According to r²SCAN+U, PbV2(P2O7)2 (P-1) has a Pugh's ratio B/G of 1.85, a speed of sound (longitudinal) of 5.70 km s⁻¹, a transverse sound velocity of 3.20 km s⁻¹, an average acoustic velocity of 3.56 km s⁻¹, a Debye temperature of 457 K and a κ_ph,min of 1.3 W/mK. According to DFT-r2SCAN, the N self-interstitial in Si₄₀N₄₀O₂₀ glass (mean of the individual site values) (remark: the same calculation in HSE06 failed its lab check in oxides; a learned potential made the glass) has a donor level (+/0) above E_v of 0.53 eV, an acceptor ionization energy (0/−) of 0.82 eV, a double acceptor level (−/2−) above E_v of 2.48 eV and a transition level (+/−) above E_v of 0.68 eV.